DFT results

sulvanite-type Cu<sub>3</sub>VTe<sub>4</sub>, free holes | HSE06 + spin-orbit coupling | 300 K Seebeck coefficient when doped to 1e+18 carriers per cubic centimeter: 447 uV/K | 300 K Seebeck coefficient when doped to 1e+19 carriers per cubic centimeter: 254 uV/K | 300 K Seebeck coefficient when doped to 1e+20 carriers per cubic centimeter: 101 uV/K | 300 K Seebeck coefficient when doped to 1e+21 carriers per cubic centimeter: 37 uV/K
BaAuP [P63/mmc], holes | r2SCAN + spin-orbit coupling (remark: The undoped crystal's own electrons and holes change the coefficient by 10 μV/K or more up to 10²⁰ per cm³ at 300 K, up to 10²⁰ at 600 K and up to 10²⁰ at 900 K, and the second set's often at heavier doping and lower temperature too. Those values, of which some even have their sign reversed, hang on the overlap, and on giving electrons and holes the same relaxation time. r2SCAN can close a real gap) | 300 K Seebeck coefficient when doped to 1e+18 carriers per cubic centimeter: -28 uV/K | 300 K Seebeck coefficient when doped to 1e+19 carriers per cubic centimeter: -26 uV/K | 300 K Seebeck coefficient when doped to 1e+20 carriers per cubic centimeter: -13 uV/K | 300 K Seebeck coefficient when doped to 1e+21 carriers per cubic centimeter: 24 uV/K
H-LaBO<sub>3</sub> [P2<sub>1</sub>/m, #11], free holes | r2SCAN + spin-orbit coupling | 300 K Seebeck coefficient when doped to 1e+18 carriers per cubic centimeter: 575 uV/K | 300 K Seebeck coefficient when doped to 1e+19 carriers per cubic centimeter: 377 uV/K | 300 K Seebeck coefficient when doped to 1e+20 carriers per cubic centimeter: 189 uV/K | 300 K Seebeck coefficient when doped to 1e+21 carriers per cubic centimeter: 58 uV/K
calcium aluminum germanide CaAl<sub>2</sub>Ge<sub>2</sub> [P-3m1, #164], free holes | r2SCAN + spin-orbit coupling (remark: The undoped crystal's own electrons and holes change the coefficient by 10 μV/K or more up to 10²⁰ per cm³ at 300 K, up to 10²⁰ at 600 K and up to 10²⁰ at 900 K, and the second set's often at heavier doping and lower temperature too. Those values, of which some even have their sign reversed, hang on the overlap, and on giving electrons and holes the same relaxation time. r2SCAN can close a real gap. HSE06 gives these bands no gap) | 300 K Seebeck coefficient when doped to 1e+18 carriers per cubic centimeter: -50 uV/K | 300 K Seebeck coefficient when doped to 1e+19 carriers per cubic centimeter: -48 uV/K | 300 K Seebeck coefficient when doped to 1e+20 carriers per cubic centimeter: -17 uV/K | 300 K Seebeck coefficient when doped to 1e+21 carriers per cubic centimeter: 26 uV/K
lanthanum zirconium fluoride LaZr<sub>3</sub>F<sub>15</sub> [R3m, #160], electron transport | r2SCAN + spin-orbit coupling (remark: The electrons are so heavy that they may hop rather than move in bands, which the calculation assumes) | 300 K Seebeck coefficient when doped to 1e+18 carriers per cubic centimeter: -790 uV/K | 300 K Seebeck coefficient when doped to 1e+19 carriers per cubic centimeter: -592 uV/K | 300 K Seebeck coefficient when doped to 1e+20 carriers per cubic centimeter: -393 uV/K | 300 K Seebeck coefficient when doped to 1e+21 carriers per cubic centimeter: -194 uV/K
Cs<sub>2</sub>Mg(H<sub>2</sub>P<sub>2</sub>O<sub>7</sub>)<sub>2</sub>·2H<sub>2</sub>O [P-1, #2], electron transport | r2SCAN + spin-orbit coupling | 300 K Seebeck coefficient when doped to 1e+18 carriers per cubic centimeter: -405 uV/K | 300 K Seebeck coefficient when doped to 1e+19 carriers per cubic centimeter: -214 uV/K | 300 K Seebeck coefficient when doped to 1e+20 carriers per cubic centimeter: -69 uV/K
Ca5Mo2N7 [P-1], electrons | HSE06 + spin-orbit coupling | 300 K Seebeck coefficient when doped to 1e+18 carriers per cubic centimeter: -649 uV/K | 300 K Seebeck coefficient when doped to 1e+19 carriers per cubic centimeter: -451 uV/K | 300 K Seebeck coefficient when doped to 1e+20 carriers per cubic centimeter: -256 uV/K | 300 K Seebeck coefficient when doped to 1e+21 carriers per cubic centimeter: -81 uV/K
AgCuZnGeTe<sub>4</sub> [I-4, #82], free holes | r2SCAN + spin-orbit coupling (remark: The undoped crystal's own electrons and holes change the coefficient by 10 μV/K or more up to 10²⁰ per cm³ at 300 K, up to 10²⁰ at 600 K and up to 10²⁰ at 900 K, and the second set's often at heavier doping and lower temperature too. Those values, of which some even have their sign reversed, hang on the overlap, and on giving electrons and holes the same relaxation time. r2SCAN can close a real gap. HSE06 gives these bands a gap of 0.19 eV) | 300 K Seebeck coefficient when doped to 1e+18 carriers per cubic centimeter: -6 uV/K | 300 K Seebeck coefficient when doped to 1e+19 carriers per cubic centimeter: -4 uV/K | 300 K Seebeck coefficient when doped to 1e+20 carriers per cubic centimeter: 18 uV/K | 300 K Seebeck coefficient when doped to 1e+21 carriers per cubic centimeter: 35 uV/K
AgPS [Pnma], electrons | HSE06 + spin-orbit coupling | 300 K Seebeck coefficient when doped to 1e+18 carriers per cubic centimeter: -576 uV/K | 300 K Seebeck coefficient when doped to 1e+19 carriers per cubic centimeter: -377 uV/K | 300 K Seebeck coefficient when doped to 1e+20 carriers per cubic centimeter: -182 uV/K | 300 K Seebeck coefficient when doped to 1e+21 carriers per cubic centimeter: -41 uV/K
MgSnTeO<sub>6</sub> [P321, #150], free holes | HSE06 + spin-orbit coupling (remark: The holes are so heavy that they may hop rather than move in bands, which the calculation assumes) | 300 K Seebeck coefficient when doped to 1e+18 carriers per cubic centimeter: 815 uV/K | 300 K Seebeck coefficient when doped to 1e+19 carriers per cubic centimeter: 617 uV/K | 300 K Seebeck coefficient when doped to 1e+20 carriers per cubic centimeter: 418 uV/K | 300 K Seebeck coefficient when doped to 1e+21 carriers per cubic centimeter: 218 uV/K
Li<sub>2</sub>TiSiO<sub>5</sub> [P4/nmm, #129], electron transport | r2SCAN + spin-orbit coupling | 300 K Seebeck coefficient when doped to 1e+18 carriers per cubic centimeter: -691 uV/K | 300 K Seebeck coefficient when doped to 1e+19 carriers per cubic centimeter: -493 uV/K | 300 K Seebeck coefficient when doped to 1e+20 carriers per cubic centimeter: -298 uV/K | 300 K Seebeck coefficient when doped to 1e+21 carriers per cubic centimeter: -127 uV/K
Li<sub>14</sub>P<sub>2</sub>O<sub>3</sub>N<sub>6</sub> [P-3, #147], electron transport | HSE06 + spin-orbit coupling | 300 K Seebeck coefficient when doped to 1e+18 carriers per cubic centimeter: -481 uV/K | 300 K Seebeck coefficient when doped to 1e+19 carriers per cubic centimeter: -293 uV/K | 300 K Seebeck coefficient when doped to 1e+20 carriers per cubic centimeter: -159 uV/K | 300 K Seebeck coefficient when doped to 1e+21 carriers per cubic centimeter: -62 uV/K